Computed values

LaPd$_{6}$Sn (2 0 1) (P4/mmm, #123); RPBE; RPBE molecular adsorption energy of CO$_{2}$: -0.73 eV